Formula & Symmetry & Method & Remark & ΔE_mix vs. I4/mmm In and I4/mmm Al [meV atom⁻¹] \\
\hline
AlIn3 & #139 & DFT-PBE & doubtful: it includes the strain energy of another functional's geometry & 121.4 \\